{"formula": "triclinic C₁₃H₆CrO₅", "sg": "P-1", "xc": "r2SCAN+rVV10", "E_hull [meV per atom]": 391, "cohesive energy [eV atom⁻¹]": 5.58, "density [g/cm³]": 1.83}
{"formula": "cubic Au₃VSe₄", "sg": "P-43m", "xc": "r2SCAN+rVV10", "E_hull [meV per atom]": 159, "cohesive energy [eV atom⁻¹]": 3.61, "density [g/cm³]": 7.54, "ΔEf with SOC [eV atom⁻¹]": -0.217}